{"formula": "Ca2Ga3Sn", "sg": "Cm", "xc": "r²SCAN", "rigidity modulus [GPa]": 27.4, "Young's modulus (Y) [GPa]": 69.7, "Poisson ratio (ν)": 0.27, "D_calc [g/cc]": 4.94, "hydrostatic bulk modulus [GPa]": 51.1, "universal anisotropic index": 0.41}
{"formula": "Th₄Sb₃Te", "sg": "Cmmm, orthorhombic", "xc": "r²SCAN", "rigidity modulus [GPa]": 29, "Young's modulus (Y) [GPa]": 78}